Calculated properties

[r2SCAN meta-GGA] CdCu8 in I4/mmm: volume of the conventional unit cell (Z = 2) = 222.7 Å³, volume per atom = 12.37 Å³
[r²SCAN+U] La2MnTiO6 in Fm-3m: unit cell volume = 502.4 Å³, number of formula units Z = 4, volume per atom = 12.56 Å³
[DFT-LDA] In2Ga2Se3Te in P3m1: conventional cell volume (8 atoms) = 217.4 Å³, volume per atom = 27.17 Å³
[DFT (PBEsol)] LuAlO3 in R3c: conventional cell volume (hexagonal axes, Z = 6) = 299.4 Å³, volume per atom = 9.981 Å³
[SCAN] Pt in Fm-3m: unit cell volume (4 atoms) = 59.15 Å³, volume per atom = 14.79 Å³
[r2SCAN meta-GGA] Zr2GaSi in Amm2: unit cell volume = 147.5 Å³, number of formula units Z = 2
[DFT (PBEsol)] PdAuPtSn2 in P3m1: cell volume V (Z = 1) = 96.31 Å³
[r2SCAN meta-GGA] TaPt2 in P-3m1: conventional cell volume (3 atoms) = 48.15 Å³
[PBE+D3(BJ)] W4S7Se in P3m1: volume of the conventional unit cell = 212.4 Å³, number of formula units Z = 1
[r2SCAN meta-GGA] RhPb2 in I4/mcm: volume of the conventional unit cell (12 atoms) = 265.9 Å³, volume per atom = 22.16 Å³
[SevenNet-0 (machine-learned potential)] MgCdZn2Se4 in P-42m: unit cell volume = 207.6 Å³, number of formula units Z = 1
[r²SCAN+U] hexagonal SrMnO3 in P6_3/mmc: cell volume = 233.4 Å³, number of atoms in the cell = 20, volume per atom = 11.67 Å³